First-principles data

At the r2SCAN+U level, monoclinic CuPtWO$_{6}$ [Pc] shows a magnetization M of 0.0 Bohr magnetons per atom. At the r2SCAN level, B2 VFe shows a magnetization M of 0.4 Bohr magnetons per atom. Experiment gives it a saturation moment per atom of 0.49 μB (CuZn type, 0 K, ordered state). At the r2SCAN+rVV10 level, ScNbBi2 [P-3m1] shows a magnetization M of 0.0 Bohr magnetons per atom. According to r2SCAN, monoclinic Ru$_{2}$PdPt$_{8}$ [C2/m] has a magnetization M of 0.0 Bohr magnetons per atom. At the LDA level, tetragonal CoNiAg [I4mm] shows a magnetization M of 0.7 Bohr magnetons per atom. According to r2SCAN+U, Zn7Fe4Sn(PO4)8 [P1] (remark: the magnetic order is undecided) has a magnetization M of 0.3 Bohr magnetons per atom. According to r2SCAN, monoclinic CrTa$_{4}$NbGe$_{6}$ [P2/m] has a magnetization M of 0.2 Bohr magnetons per atom.